DFT results

Compound  Space group  System  Functional  Result
Cd2 S2 Te1 Zn1(100)  #44  4.1 Å film  r2SCAN+D4  surface electron affinity 3.41 eV
C₈H₁₄N₂O₂  #2  -  r2SCAN+rVV10 shifted to the HSE06 gap  n(0) 1.69; electronic dielectric constant 2.85; index of refraction n for 589 nm light 1.72; double refraction at long wavelengths 0.312; birefringence at 589 nm 0.365; V_d 25